defect chalcopyrite mercury gallium selenide; r2SCAN meta-GGA; mean effective mass m* of the heavier charge carrier 0.83 mₑ